First-principles data

Q: What does r²SCAN give for the Heusler Cu2InTi (100) surface (#225) (terminated by 2 Cu, with TiIn beneath)?
A: The vacuum work function is 4.51 eV.

Task: estimate the r2SCAN+rVV10 result for Sr3Bi2 (R-3).
Answer: square root of the c-axis mean-square displacement (MSD) of Sr at 298 K 0.132 Å, rms displacement of Sr perpendicular to c at 298 K 0.118 Å, square root of the c-axis mean-square displacement (MSD) of Bi at 298 K 0.117 Å and rms displacement of Bi perpendicular to c at 298 K 0.108 Å